r2SCAN, Reuss's bound at 300 K gives ZnBe2Te3 (space group Cmc21, orthorhombic) a Reuss bulk modulus at 300 K by r2SCAN of 53.5 GPa.